Simulation summary

| Formula | Space group | System | Functional | Energy of formation [eV per atom] | lab value |
|---|---|---|---|---|---|
| La2NI3 | C2/c | - | r²SCAN | -1.8 | - |
| Zr2N | P42/mnm | - | r²SCAN | -1.4 | - |
| Mn₂Cr₅O₁₂ | P1̄ | - | r²SCAN+U | -2.1 | - |
| YbCu₅ | P6/mmm | - | BEEF-vdW | -0.2 | - |
| Rb2MgGeCl6 | Pmc21 | - | r²SCAN+rVV10 | -1.9 | - |
| NiRuCu2 | I4/mmm | - | GGA-PBE | 0.3 | - |
| Tl3BiSe4 | I-43m | - | r²SCAN+rVV10 | -0.3 | - |
| K2LaO2 | P-3m1 | - | GGA-PBE | -2.0 | - |
| NaBiMgIrO6 | P21 | - | r²SCAN | -1.5 | - |
| NH₂F₇ | Cmm2 | - | r²SCAN+rVV10 | -1.0 | - |
| ThZn₄ | I4/mmm | - | r²SCAN+rVV10 | -0.3 | - |
| SnN₃ | R3̄m | - | GGA-PBEsol | 0.7 | - |
| Ra₂PaSbO₆ | R3 | - | r²SCAN | -2.9 | - |
| Na₂Ti₅O₁₁ | C2/m | - | GGA-PBEsol | -2.9 | - |
| LiB₃ | I4̄m2 | - | r²SCAN | -0.1 | - |
| CsY₂AsS₂ | P3̄m1 | - | r²SCAN+rVV10 | -2.1 | - |
| Ti₂SnC MAX phase | P6₃/mmc | - | GGA-PBEsol | -0.8 | - |
| Sb2O2(SO4) | C2/c | - | r²SCAN+D4 | -1.4 | - |
| MgO2 | Imm2 | no spin | r²SCAN+rVV10 | -1.7 | MgO2 (Pa-3): formation enthalpy = -148.9 kcal/mol (298 K) |
| TlSeCl | P2 | - | r²SCAN+rVV10 | -0.8 | - |
| chalcopyrite LiInTe₂ | - | - | r²SCAN | -0.8 | - |
| Hg2BO3 | C2/m | - | r²SCAN+rVV10 | -1.2 | - |
| Fe₃O₃(BO₃) | P6₃/m | - | HSE | -1.9 | - |
| SrGa₄ | I4/mmm | - | GGA-PBEsol | -0.4 | - |